compound; space group; method; result
Ba2ZnCu; P4/mmm; MS1; volume of the unit cell (Z = 1) 129.7 Å³
Au4Cu2Pd3Sn3; P3m1; DFT (r2SCAN); "volume of the unit cell 233.8 Å³; number of formula units Z 1; volume per atom 19.49 Å³"